First-principles data

According to GGA-PBEsol, Cu6ZnAl (P-6m2) has a volume of the unit cell of 94.89 Å³, a number of formula units Z of 1 and a volume per atom of 11.86 Å³.
At the r²SCAN level, KLi(NO3)2 (P-4) shows a volume of the unit cell of 144.4 Å³, a number of formula units Z of 1 and a volume per atom of 14.44 Å³.
According to GGA-PBEsol, ZrCrN2 (P-6) (remark: doubtful) has a volume of the unit cell of 125.0 Å³ and a number of atoms in the cell of 12.
At the r²SCAN level, CoRhGe2 (Pmc21) shows a volume of the unit cell of 112.3 Å³ and a number of formula units Z of 2.